First-principles data

Hf2RhNiCu2Al2 (P-4m2) by PET-OMat-S (machine-learned potential) => volume of the conventional unit cell 119.2 Å³, number of formula units Z 1
gamma-MoNi3 by r²SCAN => volume of the unit cell (8 atoms) 92.48 Å³